First-principles data

When monoclinic YbZrSi₂O₇ (space group C2, No. 5) is calculated with r²SCAN shifted to the HSE06 gap, the refractive index at 589 nm (perpendicular to the ab plane) is 1.98, the refractive index at 589 nm (along a) is 2.91 and the refractive index at 589 nm (along b) is 3.37.
When monoclinic LiCuF₄ (space group C2/m, No. 12) is calculated with r²SCAN shifted to the HSE06 gap, the refractive index at 589 nm (at 34° from a) is 1.43, the refractive index at 589 nm (at 43° from c) is 1.86 and the refractive index at 589 nm (along b) is 1.86.
We ran r²SCAN shifted to the HSE06 gap on orthorhombic Ag₂AlF₅ (space group Immm, No. 71) and found that its refractive index at 589 nm (along a) is 1.58, its refractive index at 589 nm (along b) is 1.59 and its refractive index at 589 nm (along c) is 1.66.
When tetragonal LuBi₂O₄I (space group P4/mmm, No. 123) is calculated with r²SCAN shifted to the HSE06 gap, the refractive index at 589 nm (across c) is 2.59 and the refractive index at 589 nm (along c) is 2.51.
We ran r²SCAN+rVV10 shifted to the HSE06 gap on monoclinic SrPaCl₆ (space group C2/m, No. 12) and found that its refractive index at 589 nm (along b) is 1.68, its refractive index at 589 nm (at 28° from c) is 1.71 and its refractive index at 589 nm (at 43° from a) is 1.72.
We ran r²SCAN+U shifted to the HSE06 gap on trigonal RbMgUBr₆ (space group P-31c, No. 163) and found that its refractive index at 589 nm (across c) is 1.80 and its refractive index at 589 nm (along c) is 1.76.
We ran r²SCAN shifted to the HSE06 gap on monoclinic Ag₃GeF₇ (space group Cm, No. 8) and found that its refractive index at 589 nm (perpendicular to the bc plane) is 1.64, its refractive index at 589 nm (along b) is 1.71 and its refractive index at 589 nm (along c) is 1.75.
We ran r²SCAN shifted to the HSE06 gap on monoclinic KLiZrS₃ (space group P2₁/m, No. 11) and found that its refractive index at 589 nm (at 22° from a) is 2.31, its refractive index at 589 nm (at 40° from c) is 2.53 and its refractive index at 589 nm (along b) is 2.66.